Calculated properties

Compound  Symmetry  Functional  Result
Na2TiO3  Cmc21  r²SCANh  unit-cell volume (Z = 4) 344.4 Å³; volume per atom 14.35 Å³
orthorhombic CsBaCrO3  Cmce  PBE+U  unit-cell volume (Z = 8) 967.2 Å³
rhombohedral Ni7Co  R-3m  r²SCAN  unit-cell volume (hexagonal axes, Z = 3) 256.1 Å³
rhombohedral SnNiTe2  R-3m  PBEsol  unit-cell volume (hexagonal axes) 278.4 Å³; number of atoms in the cell 12
trigonal CoPtTe2  P-3m1  PBE  unit-cell volume 79.62 Å³; number of atoms in the cell 4
orthorhombic Cs3RbSe2  Fmmm  PBEsol  unit-cell volume (48 atoms) 2223 Å³; volume per atom 46.32 Å³
tetragonal K3Mn2Cl7  I4/mmm  r²SCAN+U+rVV10  unit-cell volume (24 atoms) 632.4 Å³
trigonal Ni9Cd3CN2  P-3m1  PBEsol  unit-cell volume 164.7 Å³; number of atoms in the cell 15
trigonal GeSi3  P3m1  GFN1-xTB (tight binding)  unit-cell volume 90.24 Å³; number of formula units Z 1; volume per atom 22.56 Å³
CuMgInTe3  Cc  HSE06  unit-cell volume 760.3 Å³; number of atoms in the cell 24; volume per atom 31.68 Å³
tetragonal Ni4ZrTi3  I4/mmm  PBEsol  unit-cell volume 440.8 Å³; number of formula units Z 4; volume per atom 13.77 Å³
monoclinic CaY2Se4  C2/m  HSEsol  unit-cell volume 393.3 Å³; number of atoms in the cell 14
tetragonal LuPtTe  P4/nmm  r²SCAN  unit-cell volume (Z = 2) 141.7 Å³
Nb2Fe  I4/mmm  MEAM (force field)  unit-cell volume (Z = 2) 94.04 Å³
tetragonal HfZrMoPd  P4mm  PBEsol  unit-cell volume 71.25 Å³; number of formula units Z 1; volume per atom 17.81 Å³
tetragonal RuIr4  I4/m  r²SCAN  unit-cell volume 140.5 Å³; number of formula units Z 2
tetragonal GdNiSi  I4_1md  HISS  unit-cell volume 220.1 Å³; number of formula units Z 4
orthorhombic LaCuSiTe4  Ama2  r²SCAN+rVV10  unit-cell volume 836.6 Å³; number of atoms in the cell 28; volume per atom 29.88 Å³
tetragonal La2BiN  P4/nmm  r²SCAN+rVV10  unit-cell volume 220.1 Å³; number of atoms in the cell 8
orthorhombic SrLaCuSTe2  Cmcm  PBEsol  unit-cell volume (24 atoms) 649.0 Å³; volume per atom 27.04 Å³
hexagonal Sr3Cu2Si4  P-62m  r²SCAN+rVV10  unit-cell volume 201.1 Å³; number of atoms in the cell 9; volume per atom 22.34 Å³
tetragonal InP  P4_2/mnm  PBEsol  unit-cell volume (8 atoms) 214.3 Å³; volume per atom 26.79 Å³
cubic RhSi2  Fm-3m  r²SCAN  unit-cell volume 179.5 Å³; number of atoms in the cell 12
orthorhombic Ba2PdS3  Immm  r²SCAN+rVV10  unit-cell volume (12 atoms) 321.2 Å³; volume per atom 26.77 Å³
tetragonal Hf5MnFe4  P4/mmm  MACE-MPA-0 (machine-learned potential)  unit-cell volume 154.9 Å³; number of formula units Z 1
SrOsH8  Ccce  r²SCAN+rVV10  unit-cell volume 366.4 Å³; number of formula units Z 4
monoclinic Zr2CuP  P2_1/m  PBEsol  unit-cell volume (Z = 2) 133.0 Å³; volume per atom 16.63 Å³
rhombohedral In2Al3As5  R3m  PBEsol  unit-cell volume (hexagonal axes) 748.8 Å³; number of formula units Z 3; volume per atom 24.96 Å³
rhombohedral ZrSe2  R-3m  r²SCAN+rVV10  unit-cell volume (hexagonal axes) 237.1 Å³; number of formula units Z 3
NpOsPt  P3m1  PBE  unit-cell volume (Z = 4) 220.9 Å³; volume per atom 18.41 Å³
rhombohedral Nb6V7  R-3m  PBEsol  unit-cell volume (hexagonal axes, Z = 3) 597.8 Å³; volume per atom 15.33 Å³
orthorhombic InGa6P7  Imm2  vdW-DF2  unit-cell volume 647.4 Å³; number of formula units Z 2; volume per atom 23.12 Å³